formula & space group & method & remark & result \\
\hline
SiGe3C6 & Cm & r2SCAN & doubtful: the cell and its end members may not have kept one structure & excess enthalpy over a mechanical mixture of C2/m Si2C3 and C2/m Ge2C3 2.851 meV per atom \\
Y3Mg3CuZnGa & P-6 & r2SCAN & - & minimum magnesium–copper bond distance d_min 2.78 Å; minimum magnesium–zinc bond distance d_min 2.83 Å; minimum magnesium–gallium bond distance d_min 2.84 Å; minimum yttrium–copper bond distance d_min 3.01 Å \\
LuNiGa4 & Cmcm & r2SCAN & - & L* value 83; a* (CIELAB colour) 0.00; b* value 1; CIELAB chroma C* 1 \\
ZnGa5Al2 & P-1 & r2SCAN & - & principal component of the electric field gradient at the zinc site 0.93 ×10²¹ V/m²; Zn-site field-gradient asymmetry parameter 0.38; abs(CQ) for Zn 2.75 MHz; highest pure quadrupole resonance frequency of zinc 0.804 MHz \\
YScSi2 & Amm2 & r2SCAN & - & orbital-resolved DOS at EF for Y 4d (eV⁻¹ per Y atom) 0.68; orbital-resolved DOS at EF for Sc 3d (eV⁻¹ per Sc atom) 0.86; orbital-resolved DOS at EF for Si 3p (eV⁻¹ per Si atom) 0.15 \\
(112)-oriented MgMnTe2 surface & P-4m2 & r2SCAN+rVV10 & - & surface energy 0.5 J/m2 \\
Sc3GaAl2 & P4/mmm & r2SCAN & - & average Bader charge of Sc 1.31 e; average Bader charge of Ga -1.42 e; average Bader charge of Al -1.25 e \\
BaBeSbH & P3m1 & r2SCAN & - & ρ_calc 5.211 g/cm3; mean nearest-neighbor separation 2.025 Å; cell parameter a 4.368 Å; lattice parameter c 5.190 Å; Ba-site bond length averaged over the 3 nearest neighbours 2.612 Å \\